* orthorhombic TiSi(001) on top of tetragonal FePt(100): r²SCAN+rVV10 W_sep 3.97 J/m^2, shortest interatomic distance across the interface 2.23 Å, interfacial contact potential -0.653 eV